compound; symmetry; functional; result
AuTlThSe3; Cmcm, orthorhombic; DFT (PBEsol); "cell volume 641.4 Å³; number of atoms in the cell 24"
Ti4Au4Al3In; Imm2; HSE06 hybrid DFT; "unit cell volume 402.1 Å³; number of formula units Z 2"
CsLiZrF6; P312; PET-MAD-S 1.6 (machine-learned potential); volume of the conventional unit cell (9 atoms) 166.5 Å³
KYTe2; R-3m; r2SCAN meta-GGA; "unit-cell volume (hexagonal axes) 428.5 Å³; number of formula units Z 3"
tetragonal magnesium hydride; -; MACE-MPA-0 (a learned potential that was trained on PBE), at its own relaxed structure and not DFT's; "unit cell volume 60.78 Å³; number of formula units Z 2"
Al3LiNaSbTe4; P1, triclinic; r2SCAN+rVV10; "unit cell volume (10 atoms) 311.0 Å³; volume per atom 31.10 Å³"
BaCuSF; P4/nmm; rev-vdW-DF2; unit cell volume (8 atoms) 150.7 Å³
nickel trialuminide; R-3m, rhombohedral; PET-OMat-S (machine-learned potential); "unit cell volume (hexagonal axes, Z = 3) 173.6 Å³; volume per atom 14.46 Å³"
AlB3N4; Imm2, orthorhombic; PET-OMAD-S+D3(BJ) (machine-learned potential); "unit cell volume 311.5 Å³; number of formula units Z 4"
SnTiPbSrO6; I-4m2, tetragonal; DFT (PBE); volume of the conventional unit cell (Z = 2) 263.3 Å³
W4ZnGeC2; P-6m2; TM; "unit-cell volume 104.8 Å³; number of atoms in the cell 8"
ZnNi3Si2; P6/mmm, hexagonal; DFT (PBEsol); "cell volume 76.76 Å³; number of atoms in the cell 6; volume per atom 12.79 Å³"
4H-zinc sulphide; P63mc, hexagonal; HSE06 hybrid DFT; unit cell volume (8 atoms) 159.8 Å³
Sc2GeTe; R3m, rhombohedral; revTPSS; "volume of the unit cell (hexagonal axes) 275.8 Å³; number of atoms in the cell 12; volume per atom 22.99 Å³"
La2Sb; I4/mmm, tetragonal; DFT (PBE); conventional cell volume (12 atoms) 395.2 Å³
CrAl3O6; R3, rhombohedral; r2SCAN+U; "volume of the conventional unit cell (hexagonal axes) 264.6 Å³; number of atoms in the cell 30"